monoclinic BaBe₂CoF₈ [C2/m]; HSE06; calculated min. direct gap 5.27 eV
monoclinic Y₄C₇ [P2₁/c]; HSE06; calculated min. direct gap 1.24 eV; ρ 4.62 g/cm^3; ΔE vs. competing phases -34 meV per atom
monoclinic ordered MnI₂.₅Br₀.₅ [Pm]; HSE06; calculated min. direct gap 0.40 eV
MnTeO3 [Pnma]; r2SCAN+U; calculated min. direct gap 3.29 eV; calculated E_gap with SO coupling 3.10 eV